Simulation summary

Formula & Symmetry & Method & Remark & Result \\
\hline
LiCl & F-43m & PBEsol & - & volume of the conventional unit cell (Z = 4) 161.1 Å³ \\
trigonal In1 Pd9 Sb2 & P3̄m1, #164 & MS-B86bl & - & volume of the unit cell (Z = 1) 191.0 Å³ \\
tetragonal Co1 Ge3 La1 & I4mm, #107 & mBEEF & - & cell volume V 180.9 Å³; number of atoms in the cell 10; volume per atom 18.09 Å³ \\
ErSeI & Pmmn & r2SCAN+rVV10 & - & unit cell volume 204.7 Å³; number of atoms in the cell 6; volume per atom 34.12 Å³ \\
monoclinic Nb1 O4 Zr1 & C2/m, #12 & r2SCANh & - & cell volume V (24 atoms) 333.8 Å³ \\
MnFeCoSi & F-43m & LDA & - & unit-cell volume (16 atoms) 165.1 Å³ \\
NaI3O8 & P-4 & r2SCAN & - & volume of the conventional unit cell 383.0 Å³; number of formula units Z 2 \\
orthorhombic ordered HgSe₀.₄Te₀.₆ & Imm2, #44 & Stillinger-Weber (force field) & - & cell volume 627.6 Å³; number of atoms in the cell 20 \\
triclinic C₂₈H₁₄I₂N₄S₁₂ & P1̄, #2 & r2SCAN+rVV10 & - & conventional cell volume (Z = 1) 821.4 Å³ \\
orthorhombic Ge1 N1 & Pnnm, #58 & r2SCAN & - & unit cell volume 117.4 Å³; number of atoms in the cell 8 \\
orthorhombic Al1 F5 Zn1 & Immm, #71 & r2SCAN & - & unit cell volume 160.9 Å³; number of formula units Z 2 \\
orthorhombic Mo1 Ti1 & Cmmm, #65 & r2SCAN & - & cell volume V 63.41 Å³; number of atoms in the cell 4; volume per atom 15.85 Å³ \\
orthorhombic B1 F7 Sn2 & Pnma, #62 & r2SCAN+rVV10 & - & volume of the conventional unit cell 610.0 Å³; number of formula units Z 4 \\
cubic N3 Nb4 & Pm3̄m, #221 & PBE & - & cell volume V 84.07 Å³; number of formula units Z 1; volume per atom 12.01 Å³ \\
Ba2BiSb3S8 & Cm & MACE-MPA-0+D3(BJ) (machine-learned potential) & - & volume of the unit cell (Z = 2) 768.7 Å³ \\
CsBa2NpO6 & P21 & r2SCAN & - & unit cell volume 377.6 Å³; number of formula units Z 2 \\
tetragonal Al1 Co2 Fe2 Ga1 V2 & P4̄m2, #115 & r2SCAN & - & volume of the unit cell 94.48 Å³; number of formula units Z 1 \\
tetragonal Al1 Cu1 In1 Li1 Se4 & I4̄, #82 & rSCAN & - & unit cell volume (16 atoms) 379.2 Å³; volume per atom 23.70 Å³ \\
rhombohedral F5 H3 Lu8 O8 & R3m, #160 & HSE06 & - & cell volume V (hexagonal axes, Z = 3) 888.0 Å³; volume per atom 12.33 Å³ \\
B3 aluminum monophosphide & - & PET-OMAD-S (machine-learned potential) & - & volume of the conventional unit cell (Z = 4) 163.7 Å³ \\
cubic ytterbium vanadate & F4̄3m, #216 & r2SCAN & - & volume of the conventional unit cell (24 atoms) 669.4 Å³ \\
rhombohedral ordered Si₀.₂₅Ge₀.₇₅ & R3m, #160 & MACE-MPA-0 (machine-learned potential) & - & volume of the unit cell (hexagonal axes, 24 atoms) 540.7 Å³ \\
B1 strontium monotelluride & - & PBE & - & unit-cell volume 304.1 Å³; number of formula units Z 4 \\
tetragonal Co1 Ni1 Pt2 & P4/mmm, #123 & r2SCAN & - & unit-cell volume (Z = 1) 53.23 Å³ \\
tetragonal ordered In₀.₇₅Al₀.₂₅ & I4/mmm, #139 & PBEsol & doubtful & cell volume V 186.2 Å³; number of atoms in the cell 8; volume per atom 23.28 Å³ \\
CdI2-type stannic selenide & - & LDA & - & volume of the conventional unit cell (Z = 1) 73.37 Å³ \\
monoclinic Ag2 K2 S4 U1 & C2/m, #12 & r2SCAN & - & unit cell volume (Z = 2) 436.3 Å³ \\
tetragonal F6 Na1 Rb1 Zn2 & P4/mmm, #123 & r2SCAN & - & cell volume V 132.0 Å³; number of formula units Z 1 \\
M-europium tantalate & - & PBEsol & - & unit-cell volume 301.4 Å³; number of atoms in the cell 24 \\
cubic Pb1 Pd3 & Pm3̄m, #221 & r2SCAN & - & volume of the conventional unit cell (Z = 1) 67.79 Å³ \\
monoclinic Lu2 S5 Zr1 & C2/c, #15 & r2SCAN+rVV10 & - & unit cell volume 751.4 Å³; number of atoms in the cell 32 \\
orthorhombic As1 Cl1 Hg2 & Pmma, #51 & r2SCAN+rVV10 & - & volume of the unit cell 221.8 Å³; number of atoms in the cell 8 \\